* TiN on 1.8 nm HfO2 and 0.4 nm SiO2, oxygen plane with 3 N, contact plane with 4 Pt: PBE ideal work of adhesion 3.42 J m⁻²